| Formula | Space group | System | Method | Remark | Result |
|---|---|---|---|---|---|
| SrCaPd$_{5}$As$_{2}$ | P4/mmm | - | r2SCAN meta-GGA | - | states at the Fermi level per eV per atom of its element (Sr 4d) 0.31; states at the Fermi level per eV per atom of its element (Ca 3d) 0.12; states at the Fermi level per eV per atom of its element (Pd 4d) 0.28; states at the Fermi level per eV per atom of its element (As 4s) 0.035; states at the Fermi level per eV per atom of its element (As 4p) 0.47 |
| Cu2CdGeSe4 | Pmn21 | Sb on Ge's site, in the growth that favours it most | r²SCAN with HSE06 band edges | - | formation energy with Fermi level in mid gap 1.02 eV |
| Yb$_{2}$Ti$_{2}$O$_{7}$ (ytterbium titanate) | Fd$\bar{3}$m | - | PBE0 | - | isotropic shear modulus 114 GPa; isotropic Young's modulus 290 GPa; isotropic Poisson's ratio 0.271; elastic constant C11 382 GPa; elastic constant C12 126 GPa; elastic constant C13 126 GPa |
| wurtzite beryllium oxide | - | vacancy-assisted diffusion of substitutional C on O sites, net charge 0 | r2SCAN meta-GGA | - | migration barrier (within the (0 0 1) plane) 3.03 eV; top of the highest hop in which the guest moves 1.43 eV; upper bound on the migration barrier (in all three dimensions) 3.86 eV |
| YF$_{3}$ (yttrium fluoride) | P$\bar{3}$c1 | (0001) facet, 3 F termination above F | r2SCAN meta-GGA | - | outer atoms move out from slab middle (F) -0.06 Å |
| Ag$_{7}$Zn$_{4}$Al | C2/m | - | r2SCAN meta-GGA | - | permittivity at 633 nm (ε1) -13; permittivity at 633 nm (ε2) 9.9 |
| Ba$_{2}$SrIn$_{2}$Bi$_{4}$ | C2/m | - | r²SCAN+rVV10 | - | colour CIELAB (L*) 71; colour CIELAB (a*) 1; colour CIELAB (b*) -6; colour CIELAB (C*) 6 |
| NbW$_{3}$Mo$_{2}$ | Imma | (110) facet, 4.0-Å-thick slab | HISS | - | density of states within about 0.2 eV of the Fermi level 0.790 states/eV per atom |
| 3R-Lu$_{2}$CCl$_{2}$ | - | at T = 300 K | r²SCAN+rVV10 | - | median free path (heat carriers) 56 nm; median speed (heat carriers) 2.4 km/s; median lifetime (heat carriers) 16 ps |
| AgScMnCl$_{6}$ | P312 | - | DFT (PBEsol) | - | energy of formation -1.42 eV per atom |
| MgCd$_{2}$O$_{3}$ | Cc | - | r²SCAN+SOC | The undoped crystal's own electrons and holes change the coefficient by 10 μV/K or more up to 10¹⁸ per cm³ at 900 K, and the second set's often at heavier doping and lower temperature too. Those values hang on the gap, and on giving electrons and holes the same relaxation time. r2SCAN usually makes a gap too narrow. HSE06 gives these bands a gap of 2.01 eV | undoped Seebeck coefficient with scattering by density of states (600 K) -834 μV/K; undoped Seebeck coefficient with scattering by density of states (900 K) -533 μV/K |
| GaCrTeO6 | P42nm | at 300 K | r²SCAN+U | - | lattice thermal conductivity (a) 26 W/(m K); lattice thermal conductivity (b) 26 W/(m K); lattice thermal conductivity (c) 29 W/(m K) |
| CsKFe$_{2}$Cl$_{8}$ | C2/m | - | r²SCAN+U+rVV10 | - | electron mass (normal to the bc plane) 33 m_e |
| ordered Ge$_{0.5}$Si$_{0.5}$ | P$\bar{6}$m2 | - | r2SCAN meta-GGA | - | bulk over shear modulus 1.34; longitudinal sound speed 6.55 km/s; transverse sound speed 4.00 km/s; mean sound speed 4.42 km/s; Debye temperature 475 K; minimum lattice thermal conductivity 1.1 W/(m K) |
| Rb4U3NbO12 | Im-3m | - | r²SCAN+U | - | mean electron mass 4.70 electron masses |
| Nb2Se3 | P6322 | - | r2SCAN meta-GGA | - | net moment 0.00 μB per atom |
| Au$_{2}$InPd$_{2}$Sb | P$\bar{4}$m2 | - | PET-OMAD-S (machine-learned potential) | - | volume 20.3 Å³ per atom |
| CsMgHfF$_{7}$ | Cmcm | - | r²SCAN+rVV10 | - | density 5.36 g/cm³; energy above competing phases 32 meV/atom; cohesive energy 5.42 eV/atom |
| Pt$_{5}$TlSi | P4/mmm | - | r2SCAN meta-GGA | - | field gradient Vzz (Tl) 7.16 ×10²¹ V/m²; field gradient's asymmetry (Tl) 0.00; field gradient's asymmetry (Si) 0.00 |
| C12H7BrCl2O3S | P-1 | - | r²SCAN+rVV10 | - | energy above hull 291 meV/atom; cohesive energy 4.98 eV/atom; density 1.97 g/cm³ |
| SrCd2Sb2 | P-3m1 | electrons | r²SCAN+SOC | The undoped crystal's own electrons and holes change the coefficient by 10 μV/K or more up to 10¹⁹ per cm³ at 600 K and up to 10¹⁹ at 900 K, and the second set's often at heavier doping and lower temperature too. Those values hang on the gap, and on giving electrons and holes the same relaxation time. r2SCAN usually makes a gap too narrow. HSE06 gives these bands a gap of 0.40 eV | highest power factor over relaxation time (300 K) 6.0 ×10¹⁰ W/(m K² s); highest power factor over relaxation time (600 K) 21 ×10¹⁰ W/(m K² s); highest power factor over relaxation time (900 K) 41 ×10¹⁰ W/(m K² s) |
| La$_{6}$RhO$_{12}$ | R$\bar{3}$ | - | r2SCAN meta-GGA | - | volume 16.0 Å³ per atom |
| Sc3TaO | Pm-3m | - | MACE-MPA-0 (machine-learned potential) | - | lowest optical phonon at the zone centre (negative if imaginary) 88.02 cm⁻¹ |
| KNa$_{3}$Ag$_{2}$P$_{2}$ | Pm | - | r2SCAN meta-GGA | - | energy above hull 26 meV/atom; cohesive energy 2.48 eV/atom; density 3.43 g/cm³ |
| Hf$_{2}$SnS$_{2}$Se$_{4}$ | P3m1 | biaxial ε$_{∥}$ = -1.5%, (0001) plane | MS1 | - | theoretical smallest direct gap 1.512 eV |
| C$_{4}$H$_{7}$CuNO$_{5}$ | P2$_{1}$/c | - | r²SCAN+rVV10 | - | Curie Weiss temperature -1.8 K |
| BiFeO$_{3}$ (bismuth ferrite) | P4mm | - | r2SCAN meta-GGA | - | mean spins with what they induce (Fe) 4.79 μB |
| CuPtAsS2 | Cmc21 | - | r2SCAN meta-GGA | - | bulk modulus 119 GPa |
| Ag2Ga2SeS3 | C2 | N on S's site, site 2b at 0 0.27 0.5, in the growth that favours it most | r²SCAN with HSE06 band edges | further charges may be stable | formation energy with Fermi level at valence band top (charge -1) 3.42 eV |
| Mg3(BO3)2 | Pnnm | F on O's site, site 8h at 0.2 0.7 0.36, in the growth that favours it most | r²SCAN with HSE06 band edges | - | formation energy with Fermi level at valence band top (charge +1) -2.40 eV; formation energy with Fermi level at valence band top (charge 0) 2.92 eV; formation energy with Fermi level at valence band top (charge -1) 7.51 eV |
| Rb2Sr2IrO6 | C2/m | - | r2SCAN meta-GGA | - | hole mass (along a) 2.8 m_e; hole mass (normal to the ab plane) 47 m_e |
| Sc$_{2}$SnP | R$\bar{3}$m | - | r2SCAN meta-GGA | - | resistivity times mean free path along worst axis 42.0 ×10⁻¹⁶ Ω m² |